Computed values

Calculations on ScMnCoSi2 [I-4m2] with r²SCAN yield a ΔE_hull of 26 meV per atom, a crystal binding energy relative to isolated atoms of 4.89 eV atom⁻¹, a total DOS at the Fermi energy of 0.40 per eV per atom, a bare Sommerfeld coefficient of 4.70 mJ/(mol K²) and a D_calc of 5.01 g/cm3.